Computed values

| Compound | Symmetry | Case | Method | Remark | Result |
|---|---|---|---|---|---|
| tetragonal CaZrFe$_{4}$Si$_{4}$ | P4/mmm | - | r²SCAN | - | ρλ figure of merit along the worst transport axis 25.4 ×10⁻¹⁶ Ω m²; degree of spin polarization of the current 68 % |
| tetragonal AlB$_{4}$N$_{5}$ | I-4 | - | r²SCAN | - | unit-cell edge length a 5.945 Å; lattice parameter c 3.793 Å; calculated density 3.475 g/cc; nearest-neighbor distance averaged over all atoms 1.597 Å; shortest center-to-vertex distance in the N coordination polyhedron 1.567 Å; longest center-to-vertex distance in the N coordination polyhedron 1.621 Å |
| orthorhombic WGe$_{3}$O$_{8}$ | Immm | - | DFT-LDA | doubtful: it includes the strain energy of another functional's geometry | energy relative to the composition-weighted average of GeO$_{2}$ and WO$_{2}$ in their P42/mnm forms 77.70 meV atom⁻¹ |
| orthorhombic CsNaTiO$_{3}$ | Cmcm | Na monovacancy | HSE | further charges may be stable | donor level (+/0) above E$_{v}$ 0.53 eV; donor level (+/0) below E$_{c}$ 4.63 eV; acceptor level (0/-) above E$_{v}$ 0.86 eV; acceptor level (0/-) below E$_{c}$ 4.31 eV |
| Ni2Pt3Zn | P4/mmm | - | r²SCAN | - | V$_{zz}$(Ni) 4.64 ×10²¹ V/m²; Ni quadrupolar asymmetry parameter η$_{Q}$ 0.00; Ni quadrupolar coupling constant C$_{Q}$ (absolute value) 18.2 MHz; highest zero-field quadrupole resonance frequency of the Ni nuclei 9.08 MHz; V$_{zz}$(Zn) -3.00 ×10²¹ V/m²; Zn quadrupolar asymmetry parameter η$_{Q}$ 0.00 |
| triclinic C$_{16}$H$_{10}$F$_{6}$N$_{2}$O$_{2}$Pd | P-1 | - | r2SCAN+rVV10 | - | 2p orbital population per C atom (occupied states) 2.5; normalized first moment of the occupied C 2p projected density of states about the VBM -5.91 eV; 2p orbital population per O atom (occupied states) 4.6; normalized first moment of the occupied O 2p projected density of states about the VBM -4.91 eV; 2p orbital population per F atom (occupied states) 5.1; normalized first moment of the occupied F 2p projected density of states about the VBM -6.88 eV |
| I-43d Bi4Ge3O12(100) on I-42m Cu2ZnGeS4(001) | - | - | r2SCAN+rVV10 | - | separation work 0.52 J/m2; shortest nearest-neighbor distance across the interface 1.86 Å |
| trigonal KBiMgF$_{6}$ | P-31c | - | r²SCAN | - | mean Bader basin volume V$_{Bader}$ of K 20.7 Å³; mean Bader basin volume V$_{Bader}$ of Bi 18.6 Å³; mean Bader basin volume V$_{Bader}$ of Mg 4.5 Å³; mean Bader basin volume V$_{Bader}$ of F 17.9 Å³ |